When the (121) surface plane of Mo3 Si3 Ti2 in I4/m, #87 is calculated with r²SCAN, the E_vac − E_F is 4.5 eV.
We ran HSE on the S_Se^{0} defect (next to 4 Zn) in Cd2 S2 Se3 Zn3 in Cm, #8 (supercell size: 30 atoms) and found that its calculated width of the largest electronic gap close to E_F is 1.752 eV and its calculated HOMO-LUMO energy gap ΔE_HL is 1.752 eV.